First-principles data

According to optB86b-vdW, TlCs₅Te₂S (#6) has a unit cell volume (9 atoms) of 395.6 Å³ and a volume per atom of 43.95 Å³.